Calculated properties

| formula | space group | system | functional | remark | result |
|---|---|---|---|---|---|
| TiPd8Al2 | Immm | - | r²SCAN | - | ε_2^inter(3 eV) 15; ε_2^inter(5 eV) 5.4 |
| amorphous Hf59Al36Zr5 oxide | - | - | r²SCAN+rVV10 | a learned potential made the glass | c_v (harmonic, 100 K) 0.128 J g⁻¹ K⁻¹; c_v (harmonic, 150 K) 0.200 J g⁻¹ K⁻¹; c_v (harmonic, 200 K) 0.260 J g⁻¹ K⁻¹; c_v (harmonic, 250 K) 0.306 J g⁻¹ K⁻¹; c_v (harmonic, 300 K) 0.341 J g⁻¹ K⁻¹; c_v (harmonic, 400 K) 0.387 J g⁻¹ K⁻¹ |
| HNO3 | P2_1/c | - | r²SCAN+rVV10 | - | shortest H–O bond length 1.01 Å; shortest N–O bond length 1.21 Å |
| a-ZrSiO4 | - | O_{i}, site-averaged, E_F at the VBM, chemical potential referenced to molecular O2 | HSE | this method failed its lab check; a learned potential made the glass | E_f (q = +1) -0.35 eV; E_f (q = 0) 0.95 eV; E_f (q = -1) 3.70 eV; E_f (q = -2) 5.25 eV |
| Li6BiSb | R-3m | - | HSE | - | calculated smallest direct band-gap energy E_g,dir 1.69 eV; calculated E_g^SOC 0.41 eV; calculated E_g^dir (with SOC) 1.30 eV |
| monolayer HfNI stacked on monolayer Bi2Te3 | - | - | r²SCAN+rVV10 with HSE06 band edges | - | conduction band offset (HfNI relative to Bi2Te3) 1.11 eV |
| YTi2Pt2 | I4/mmm | - | r²SCAN | - | average QTAIM atomic volume of Y 16.6 Å3; average QTAIM atomic volume of Ti 10.9 Å3; average QTAIM atomic volume of Pt 30.3 Å3 |
| Bi2InS4F | C2/m | - | HSE | - | calculated bandgap 2.5 eV |
| C13H11N3O7 | P2_1 | - | r²SCAN+rVV10 shifted to the HSE06 gap | - | calculated absorption onset relative to the band gap 0.23 eV; photon energy hν at the 10 per micron onset of direct absorption 4.15 eV; 589 nm absorption coefficient due to k-conserving transitions 0.00 per μm; ideal solar cell efficiency for a 0.5 μm thick absorber with direct absorption only 4.2 % |
| NaAlTe2 | I4/mcm | - | r²SCAN+rVV10 | - | min. optical phonon freq. (Γ point) 62 cm⁻¹; maximum zone-center phonon frequency with LO-TO splitting 346 cm⁻¹ |
| CaMg14Ti | P-6m2 | - | r²SCAN | metallic, and in good metals electrons carry most of the heat | ratio of bulk to shear moduli (K/G) 2.49; v_l 5.59 km/s; transverse elastic wave velocity v_t 2.86 km/s; average sound velocity 3.20 km/s; Debye temperature θ_D 334 K; minimum lattice contribution to the thermal conductivity 0.77 W/m-K |
| C20H24Cl2N8Ru | I4 | - | r²SCAN+rVV10 | - | average QTAIM atomic volume of Ru 12.6 Å3; average QTAIM atomic volume of C 9.8 Å3; average QTAIM atomic volume of N 14.5 Å3; average QTAIM atomic volume of H 6.3 Å3; average QTAIM atomic volume of Cl 29.6 Å3 |
| SnTe5 | P2/m | (100) face, film 21.9 angstroms in thickness | GGA-PBEsol | - | specific surface energy 0.3 J/m2 |
| ordered In0.25Al0.75P | P-43m | - | r²SCAN | - | constant-volume specific heat capacity at 298 K 0.526 J g⁻¹ K⁻¹ |
| NbV4Fe5 | P4/mmm | - | r²SCAN | - | calculated bandgap 0.0 eV |
| Y2BiO2 | I4/mmm | neutral Vac_{O} | r²SCAN | - | net magnetic moment of the vacancy supercell relative to the pristine supercell 0.00 μ_B |
| AsP3 | Cm | - | r²SCAN with spin–orbit coupling | The undoped crystal's own electrons and holes change the coefficient by 10 μV/K or more up to 10¹⁹ per cm³ at 300 K, up to 10²⁰ at 600 K and up to 10²⁰ at 900 K, and the second set's often at heavier doping and lower temperature too. Those values, of which some even have their sign reversed, hang on the gap, and on giving electrons and holes the same relaxation time. r2SCAN usually makes a gap too narrow. HSE06 gives these bands a gap of 0.55 eV | intrinsic conductivity per unit relaxation time (σ/τ) along the best-conducting principal axis at T = 300 K 0.23 ×10¹⁸ per Ω m s; intrinsic conductivity per unit relaxation time (σ/τ) along the best-conducting principal axis at T = 600 K 3.0 ×10¹⁸ per Ω m s; intrinsic conductivity per unit relaxation time (σ/τ) along the best-conducting principal axis at T = 900 K 8.7 ×10¹⁸ per Ω m s; second-highest principal conductivity over scattering time at 300 K without doping 0.17 ×10¹⁸ per Ω m s; second-highest principal conductivity over scattering time at 600 K without doping 2.3 ×10¹⁸ per Ω m s; second-highest principal conductivity over scattering time at 900 K without doping 6.8 ×10¹⁸ per Ω m s |
| Cs4Mg3H10 | Cmce | - | r²SCAN | - | wavenumber of the most intense infrared band 704 cm⁻¹; highest infrared intensity among the vibrational modes 4683 km/mol; total IR intensity 28764 km/mol; maximum polar-mode LO frequency ω_LO 1265 cm⁻¹ |
| CeB2O4Cl | P-1 | - | r²SCAN+U | - | K_0 80 GPa |
| Li3MnRhO6 | C2 | - | HSE | - | calculated smallest direct band-gap energy E_g,dir 1.49 eV |
| ScPd4As2 | P4_2/mnm | - | rMS-RPBEl | - | calculated bandgap 0.0 eV |
| Sc8RuSn2 | Immm | 119Sn Mössbauer parameters | r²SCAN | - | Sn Mössbauer shift δ (w.r.t. CaSnO3 or SnO2) 1.56 mm/s; electric quadrupole splitting at the tin nucleus 0.31 mm/s; EFG V_zz (Sn) -3.58 ×10²¹ V/m²; quadrupole asymmetry parameter for tin 0.53 |
| KCoH3 | P63/mmc | - | r²SCAN | - | E_f -0.2 eV atom⁻¹ |
| Mg30NiNbO32 | P4/mmm | - | HSE | - | calculated bandgap 1.9 eV |